DFT results

amorphous Cu56Y21Si15Al8; r²SCAN (remark: a learned potential made the glass); harmonic heat capacity (500 K): 0.401 J/(g K); harmonic heat capacity (600 K): 0.404 J/(g K)
a-HfAlZrLaOx (Hf:Al:Zr:La = 60:16:16:8); r²SCAN+rVV10 (remark: a learned potential made the glass); harmonic heat capacity (100 K): 0.131 J/(g K); harmonic heat capacity (150 K): 0.198 J/(g K); harmonic heat capacity (200 K): 0.251 J/(g K); harmonic heat capacity (250 K): 0.292 J/(g K); harmonic heat capacity (300 K): 0.322 J/(g K); harmonic heat capacity (400 K): 0.360 J/(g K)